DFT results

With r²SCAN, we obtain for tetragonal O4 Rb4 Sn1 in I4₁/acd a unit cell volume of 1541 Å³ and a number of atoms in the cell of 72.
With HISS, we obtain for trigonal Cd2 S1 Se1 in P3m1 a unit cell volume of 107.0 Å³ and a number of formula units Z of 1.
With BLYP, we obtain for ilmenite-type CuVO₃ in R3̄ a unit-cell volume (hexagonal axes) of 323.0 Å³, a number of atoms in the cell of 30 and a volume per atom of 10.77 Å³.
With HISS, we obtain for trigonal ordered In₀.₂₅Al₀.₇₅Sb in P3m1 a unit-cell volume of 242.4 Å³ and a number of atoms in the cell of 8.
With r2SCAN+U, we obtain for ZnCoGeO4 in P4122 a unit cell volume (Z = 4) of 293.2 Å³ and a volume per atom of 10.47 Å³.
Calculations on hexagonal B6 Hf1 V2 in P6/mmm with r²SCAN yield a volume of the conventional unit cell of 76.77 Å³ and a number of formula units Z of 1.
With HISS, we obtain for monoclinic C4 Ti2 W1 Zr1 in C2/m a cell volume V (Z = 2) of 168.9 Å³.
Calculations on orthorhombic Ge2 Pd1 Pt5 Si1 in Amm2 with rev-vdW-DF2 yield a unit-cell volume of 276.6 Å³ and a number of formula units Z of 2.
Calculations on orthorhombic Co1 Cu1 Mn1 V1 in Pmmm with GGA-PBEsol (remark: doubtful) yield a unit-cell volume (4 atoms) of 44.84 Å³.
Calculations on FeCoB2 in I-4m2 with GGA-PBE yield a unit cell volume of 127.1 Å³ and a number of formula units Z of 4.
With r²SCAN, we obtain for trigonal Ge2 Pd3 in P3̄m1 a cell volume of 81.74 Å³ and a number of formula units Z of 1.
With B3LYP, we obtain for half-Heusler TiCoSn a cell volume (Z = 4) of 219.0 Å³.
With HSE, we obtain for monoclinic Dy2 Ge1 Mg1 O6 in P2₁/c a conventional cell volume (20 atoms) of 217.6 Å³.
With GGA-PBEsol, we obtain for Heusler compound CrRu₂Si (remark: not the ground state) a unit cell volume (16 atoms) of 201.3 Å³ and a volume per atom of 12.58 Å³.
Calculations on tetragonal Al5 Ni2 Pt2 Ru1 in P4mm with r²SCAN yield a cell volume V of 131.2 Å³, a number of atoms in the cell of 10 and a volume per atom of 13.12 Å³.
Calculations on Au3Cu2In in Cmmm with MACE-MPA-0 (machine-learned potential) yield a unit cell volume of 402.2 Å³ and a number of atoms in the cell of 24.
Calculations on Zr3TiTa2Ge4 in Amm2 with PET-OMat-S (machine-learned potential) yield a volume of the conventional unit cell (20 atoms) of 360.6 Å³.
With r2SCAN+rVV10, we obtain for orthorhombic In1 Li3 Se5 Si1 in Pna2₁ a volume of the conventional unit cell (40 atoms) of 956.0 Å³.
With GGA-PBEsol, we obtain for rhombohedral C1 Ga1 O1 Y1 in R3̄m a unit-cell volume (hexagonal axes) of 322.5 Å³ and a number of formula units Z of 6.
Calculations on monoclinic Ge1 Se3 Si1 in C2/m with r2SCAN+rVV10 yield a unit cell volume (20 atoms) of 504.4 Å³.
Calculations on tetragonal Cd1 Ga1 Ni2 in P4/mmm with HSE yield a unit-cell volume of 53.74 Å³ and a number of formula units Z of 1.
Calculations on ScZnGaO4 in R3m with GGA-PBEsol yield a volume of the unit cell (hexagonal axes, 21 atoms) of 235.2 Å³.
Calculations on monoclinic Al1 Br2 Cl2 Cu1 in Cm with PBE+D3(BJ) yield a cell volume V (12 atoms) of 278.9 Å³.
With r2SCANh, we obtain for rhombohedral Ba1 K7 O24 Pd1 Ta7 in R3m a conventional cell volume (hexagonal axes, Z = 3) of 1517 Å³ and a volume per atom of 12.64 Å³.
With PET-MAD-S 1.6 (machine-learned potential), we obtain for orthorhombic Ge4 Nb1 Ti1 in F222 a volume of the unit cell of 382.5 Å³ and a number of formula units Z of 4.
With HSE, we obtain for monoclinic As3 Mo1 P1 W1 in Cm a unit cell volume of 192.0 Å³ and a number of formula units Z of 2.
With rVV10, we obtain for anatase HfO₂ a conventional cell volume (12 atoms) of 171.9 Å³.
With PET-OMat-S (machine-learned potential), we obtain for rhombohedral Cr1 Hf4 N5 in R3̄m a conventional cell volume (hexagonal axes, 30 atoms) of 331.0 Å³.
With r²SCAN, we obtain for MnFeAl in P4/nmm (remark: doubtful) a unit cell volume (Z = 2) of 79.72 Å³.
Calculations on orthorhombic Au1 Lu1 O1 S1 in Cmme with r2SCAN+D3(BJ) yield a unit-cell volume of 268.3 Å³ and a number of atoms in the cell of 16.
With PBE+D4, we obtain for trigonal Al1 In1 N1 Sb1 in P3m1 a cell volume of 86.58 Å³ and a number of atoms in the cell of 4.
With PET-OMat-S (machine-learned potential), we obtain for tetragonal Ba1 Ca2 Pb1 Te4 in P4/mmm a cell volume V of 294.5 Å³, a number of formula units Z of 1 and a volume per atom of 36.81 Å³.